formula	system	method	remark	result
amorphous Si3N4	C on Si's site, mean over sites	HSE06	this method missed its lab check in oxides; a learned potential made the glass; only 1 of 6 sites gave a value	ε_vert(+1→0) − E_VBM 1.07 eV; Ec − E_vert(+1→0) 3.03 eV
non-crystalline ZrO2	substitutional Sn impurity at the Zr site (Sn_{Zr}), averaged over sites	HSE06	this method missed its lab check; a learned potential made the glass	ε_vert(-1→0) − E_VBM 2.73 eV; Ec − E_vert(-1→0) 2.47 eV; ε_vert(-1→-2) − E_VBM 4.72 eV; Ec − E_vert(-1→-2) 0.49 eV; ε_vert(-2→-1) − E_VBM 1.84 eV; Ec − E_vert(-2→-1) 3.37 eV